With HSE06, we obtain for the Mg-H pair (Mg_{Al}–H_{i}) in theta-aluminum(III) oxide (remark: shallow levels aren't counted) a most positive stable net charge of 1 e and a lower limit of the stable charge-state range of -2 e.
Calculations on the N-Ti pair (NO–TiZr) in monoclinic zirconium(IV) oxide with HSE06 (remark: N_O–Ti_Zr(+7) may not be converged; shallow levels aren't counted) yield a most positive stable net charge of 7 e.
With HSE06, we obtain for Cl on C's site next to interstitial H in 4H-SiC (P63mc) (remark: Cl_C–H_i(+4) may not be converged; shallow levels aren't counted) a most positive stable net charge of 4 e.
With HSE06, we obtain for F on O's site next to Zr on Y's site in cubic Y2O3 (Ia-3) (remark: shallow levels aren't counted) a most positive stable net charge of 2 e and a lower limit of the stable charge-state range of -2 e.